[DFT (r2SCAN)] MnPd2Pt9 in #123: magnetic moment = 0.43 μB per atom
[r2SCAN shifted to the HSE06 gap] BaCa2V2O8 in #148: refractive index at long wavelengths = 1.98, electronic permittivity = 3.92, refractive index at 589 nm = 2.02, birefringence at long wavelengths = 0.027, birefringence at 589 nm = 0.030, Abbe number = 31
[r2SCAN with HSE06 band edges] Mg2C in Fm-3m, Al on C's site: emission width at 300 K (hole capture at charge -1) = 0.34 eV
[r2SCAN+rVV10] C10H12Cl4MnN2 in P-1: other spins edge below the valence band top = 1.41 eV, other spins edge above the conduction band bottom = 0.00 eV
[r2SCAN+rVV10] amorphous Zr44Y28Hf15Si13 oxide (remark: a learned potential made the glass): density = 5.621 g/cm³, Young's modulus = 123.070 GPa, mean coordination of the cations = 6.127, mean bond length = 2.140 Å, formation energy = -3.648 eV/atom
[DFT (r2SCAN)] AgRuF5 in #15: electron mass (at 8° from the normal to the bc plane) = 12 m_e
[r2SCAN+rVV10] tetragonal Y2Ge2O7 (001) with a tetragonal VNi3 (001) overlayer: shortest distance across = 1.83 Å
[DFT (r2SCAN)] SrPd6As4 in #187: plasma frequency = 3.59 eV, rms Fermi velocity = 4.00 ×10⁵ m/s, resistivity times mean free path = 16.2 ×10⁻¹⁶ Ω m², lowest plasma frequency = 3.28 eV, highest plasma frequency = 4.15 eV, resistivity times mean free path along best axis = 12.8 ×10⁻¹⁶ Ω m²
[DFT (r2SCAN)] TiAlGe in #129: quadrupole coupling size (Al) = 11.2 MHz, highest NQR line (Al) = 3.37 MHz, field gradient Vzz (Ge) = -6.26 ×10²¹ V/m², field gradient's asymmetry (Ge) = 0.00, quadrupole coupling size (Ge) = 29.7 MHz, highest NQR line (Ge) = 4.94 MHz
[r2SCAN on a learned potential's paths] InAl3N4 in #8, diffusion of interstitial Al, ion charge: 3, path: the easiest: migration barrier = 1.25 eV
[DFT (r2SCAN)] monoclinic libethenite (Cu2(PO4)(OH)): hole mass (along c) = 4.2 m_e, hole mass (along b) = 8.0 m_e, hole mass (normal to the bc plane) = 12 m_e
[RS-DDH] Sr2Bi2O7 in #74, Ti replacing Bi (site 1 of 2), 1 in 8: calculated widest gap near the Fermi level = 2.452 eV, calculated gap between filled and empty levels = 2.452 eV, net spin moment of the cell = 1 μB, largest spin moment on one atom = 0.811 μB
[PET-OMat-S (machine-learned potential)] Zr4TiAg in #123: volume = 21.2 Å³ per atom
[r2SCAN+rVV10] Ba3Al2S6 in C2/c, (010) surface, ending in Ba over 2 S: outer atoms move out from slab middle (Ba) = -0.43 Å
[OFR2] Sc2Ir6B(111) surface in #225, 13.8 Å film: density of states within about 0.2 eV of the Fermi level = 0.711 states/eV per atom
[DD-RSH-CAM] tetragonal scheelite BiVO4, vanadium-on-Bi antisite: transition level below conduction band (+2/+1) = 3.81 eV, transition level above valence band (+1/0) = 1.31 eV, transition level below conduction band (+1/0) = 2.59 eV, transition level above valence band (0/-1) = 2.54 eV, transition level below conduction band (0/-1) = 1.36 eV
[r2SCAN+U] BiMnVO5 in #2: magnetic moment = 0.00 μB per atom
[hybrid DFT (HSE06)] Cd3Mg2Se5 in #44: volume = 27.9 Å³ per atom
[r2SCAN with HSE06 band edges] ScGa3N4 in Cm, V on Sc's site (remark: further charges may be stable): emission width at 300 K (hole capture at charge +1) = 0.53 eV
[DFT (r2SCAN)] W5MnIr6 in #25: largest atomic moment = 3.42 μB, magnetisation = 0.00 T, size of the spin polarisation at Fermi level = 0.00 %, lead of parallel spins over the best other order = -202 meV per magnetic atom
[r2SCAN shifted to the HSE06 gap] stannite-type CuZn2InS4: calculated onset above band gap = 0.03 eV, onset of direct absorption at 10 per μm = 3.29 eV, direct absorption at 589 nm = 1.4 per μm, efficiency of an ideal solar cell 0.5 μm thick by direct absorption = 20.3 %
[r2SCAN shifted to the HSE06 gap] Nb2CoIrSn2 in #6: refractive index at long wavelengths = 4.33, electronic permittivity = 18.8, refractive index at 589 nm = 6.16, birefringence at long wavelengths = 0.027, birefringence at 589 nm = 0.092, onset of direct absorption at 1 per μm = 1.80 eV
[r2SCAN+U] Ba3YMo2O9 in Cm: Curie Weiss temperature = 11 K
[DFT (r2SCAN)] A15 Nb3Te: highest phonon frequency = 267 cm-1, mean phonon frequency = 169 cm-1, Debye temperature of the mean phonon frequency = 324 K, widest phonon gap = 0 cm-1, zero point energy = 31.4 meV/atom, isochoric specific heat at 298 K = 0.232 J/(g K)